Calculated properties

At the HSE12s level, TiAg in Imma (remark: doubtful: it includes the strain energy of another functional's geometry) shows an E − E(R-3m ordering) of -169.3 meV per atom.